First-principles data

compound & symmetry & method & cell volume V (hexagonal axes) [Å³] & number of formula units Z & volume per atom [Å³] \\
\hline
MgZnO$_2$ & R-3m & DFT-PBEsol & 116.9 & 3 & 9.741 \\